First-principles data

At the rev-vdW-DF2 level, Tl2SrS2 (R-3m) shows a unit cell volume (hexagonal axes, 15 atoms) of 448.9 Å³. At the DFT (PBEsol) level, Ga2SrGe2 (P-3m1) shows a unit cell volume of 113.6 Å³ and a number of formula units Z of 1. According to PET-OMat-S (machine-learned potential), Ti3Ta3C4N2 (P4mm) has a unit cell volume (12 atoms) of 127.3 Å³. According to SG4, Sn2PdAu4Ag (Pmm2) has a unit cell volume of 143.2 Å³ and a number of atoms in the cell of 8. According to DFT (r2SCAN), Zn2Co3La (P6/mmm) has a unit cell volume (6 atoms) of 94.26 Å³ and a volume per atom of 15.71 Å³. At the DFT (r2SCAN) level, Ir4NaP12 (Im-3) shows a unit cell volume of 527.7 Å³ and a number of formula units Z of 2. According to r2SCAN+rVV10, Rb2GeTeO6 (R3) has a unit cell volume (hexagonal axes) of 456.6 Å³ and a number of atoms in the cell of 30. According to PBE+D3(BJ), antimony selenide (Sb2Se3) (Pnma) has a unit cell volume (Z = 4) of 527.3 Å³.